Simulation summary

BaPtP2 (Cmcm) / r²SCAN+rVV10 / formation energy from the elements -1.04 eV/atom
potassium copper selenide (KCu3Se3) (Pm-3n, no. 223) / DFT (PBEsol) / formation energy from the elements -0.40 eV/atom
MgAuGa2 intermetallic (P63mc, no. 186) / r2SCAN meta-GGA / formation energy from the elements -0.18 eV/atom
Nb4SiSb2 (I4/mcm, no. 140) / DFT (PBE) / formation energy from the elements -0.46 eV/atom
NaAgCl2 (P4/mmm) / HSE06+D3 / formation energy from the elements -1.35 eV/atom
WSb2O6 (Pc, no. 7) / r²SCAN+rVV10 / formation energy from the elements -1.87 eV/atom
hafnium niobium silicide (HfNbSi) (P3m1, no. 156) / DFT (PBE) / formation energy from the elements -0.15 eV/atom
TaON (C2/m) / r²SCAN+rVV10 / formation energy from the elements -2.17 eV/atom